First-principles data

Compound; Functional; Remark; Pressure [GPa]
amorphous Si70N13O9H8 at 2.172 g/cm³; r2SCAN+rVV10; a learned potential made the glass; -2.6
amorphous Si88H12 (2.144 g/cc); r2SCAN+rVV10; a learned potential made the glass; 0.5